DFT results

Formula; Symmetry; Functional; Highest pure quadrupole resonance frequency of bromine [MHz]
Cs2AgCmBr6; Fm-3m; r2SCAN+rVV10; 44.9